DFT results

monoclinic SnHgCu2Se3S (Cm) was studied in r2SCAN meta-GGA, where its E_f equals -0.34 eV atom⁻¹.
tetragonal NpRb2F8 (I4/mmm) was studied in r2SCAN+U, where its magnetisation μ_0M equals 0.048 T.
orthorhombic Zn2Dy (Imma) was studied in r2SCAN meta-GGA, where its maximum ρλ over the transport axes equals 17.1 ×10⁻¹⁶ Ω m².
Within r2SCAN meta-GGA, tetragonal Fe2SrC2 (I4/mmm) is found to have a Sr 4d partial density of states at the Fermi level per eV per Sr atom of 0.11, a Fe 3d partial density of states at the Fermi level per eV per Fe atom of 0.41 and a C 2p partial density of states at the Fermi level per eV per C atom of 0.070.
Within PBEsol + SOC, tetragonal Al4Au3AgY2 (P-4m2) is found to have a ρ(300 K) of 21.0 μΩ·cm.
Within r2SCAN meta-GGA, trigonal Y2La3 (P-3m1) is found to have a density of 5.50 g/cm³.
Within r2SCAN meta-GGA, CaAu6Zn4 (P-6m2) is found to have an E_f of -0.36 eV atom⁻¹.
Within r2SCAN+U, LaMnO3 (Pnma) is found to have a per-atom electron population of the occupied O(2p) states of 4.9 and an oxygen 2p band centre (filled states only, Fermi level at zero) of -4.24 eV.
When ZrO2 (phase not stated) is measured, the band gap is 5.8 eV (gate oxide). Within HSE06 hybrid DFT, ferroelectric orthorhombic zirconia (-1% equibiaxial strain in (010)) is found to have a calculated band gap of 5.52 eV.
Within r2SCAN+rVV10, trigonal Hg2CaCs3Br9 (P-3m1) is found to have an electric field gradient (EFG) V_zz at calcium nuclei of 0.09 ×10²¹ V/m², a Ca quadrupolar asymmetry parameter η_Q of 0.00, a magnitude of C_Q(Ca) of 0.089 MHz and a highest Ca NQR frequency of 0.019 MHz.
Within rVV10, orthorhombic BiPd4Hf4Sb3 (Fmm2) is found to have a density of states within about 0.4 eV of the Fermi energy of 0.687 states/eV per atom.
C15 ZrCo2 (Fd-3m) was studied in r2SCAN meta-GGA, where its real part ε_1 of the complex permittivity for 633 nm light equals -2.1 and its ε″(633 nm) equals 31.
Within r2SCAN+U, a random mixed crystal of LaV0.25Cr0.75O3 (Pnma) is found to have a mixing energy of 1.3 meV per atom, an enthalpic interaction parameter of 0.034 eV per shared site, a net magnetic spin moment μ_spin of 0.00 μB per atom, a density of 6.67 g/cm³ and a relative volume deviation from Vegard's law of 0.1 %.
Within r2SCAN meta-GGA, Pd6AgAs (C2/m) is found to have a real part ε_1 of the complex permittivity for 633 nm light of -8.0 and an ε″(633 nm) of 17.
BaCuCrTe3 (Cmcm) was studied in r2SCAN+rVV10, where its density of states at the Fermi energy equals 0.18 per eV per atom.
A (001) slab of orthorhombic ordered Si0.5Ge0.5 (Pnnm) (7.9 Å layer with hydrogen surface passivation) was studied in DFT-LDA, where its surface IP equals 4.57 eV.
Within PBEsol+DMFT, trigonal ordered VS0.8Se1.2 (P3m1) (in the unit cell of Sn5S4Se6) is found to have a long-time d-shell moment in the paramagnet (maximum over sites) of 1.449 μB, a largest instantaneous d-shell magnetic moment of 2.145 μB and a quasiparticle mass enhancement of 2.433.
Within r2SCAN meta-GGA, monoclinic SnAg6Ca2 (C2/m) is found to have a free-carrier plasma energy without interband screening of 4.00 eV, a smallest principal Drude plasma energy ħω_p of 3.36 eV, a position of the lowest plasmon resonance of 9.19 eV, a plasmonic FOM (−Re ε/Im ε) at 633 nm of 0.79, a solar absorptance α_s (opaque) of 31 % and a daylight transmittance of a 10 nm film of 30 %.
Within HSE06 + SOC, Hg0.25Cd0.6875Mg0.0625Te/In0.875Al0.125Sb on InSb(110) is found to have a valence band offset E_v(Hg0.25Cd0.6875Mg0.0625Te) − E_v(In0.875Al0.125Sb) of -0.531 eV, a calculated band gap E_g of Hg0.25Cd0.6875Mg0.0625Te of 0.887 eV and a calculated band gap E_g of In0.875Al0.125Sb of 0.216 eV.
Within r2SCAN meta-GGA, rhombohedral Al3FeZr2 (R-3m) is found to have an E_f of -0.50 eV atom⁻¹.
Within r2SCAN+U+rVV10, triclinic MnCaLi2Cl8 (P-1) is found to have a m_h* at 7° from [110] of 2.7 m₀, a m_h* at 2° from [1−10] of 4.2 m₀ and an effective mass of holes at 7° to the ab-plane normal of 20 m₀.
Within r2SCAN meta-GGA, rhombohedral Ag2Sr3 (R-3) is found to have a daylight transmittance of a 10 nm film of 52 %, a spectral extent of optical hyperbolicity of 0.00 eV and an average imaginary part of the interband relative permittivity (800–2500 nm) of 32.
Within r2SCAN+rVV10 with HSE06 band edges, the rhombohedral Fe2O3(0001)/paraelectric BaAl2O4(0001) interface is found to have a valence band offset E_v(Fe2O3) − E_v(BaAl2O4) of 0.951 eV and a conduction band offset E_c(Fe2O3) − E_c(BaAl2O4) of -1.24 eV.
monoclinic HfTe3(10-1) deposited on orthorhombic MoO3(100) was studied in r2SCAN+rVV10 with HSE06 band edges (remark: this method failed a lab check: a barrier's change between two metals on one substrate), where its n-type SBH equals 0.269 eV and its p-type SBH equals 2.93 eV.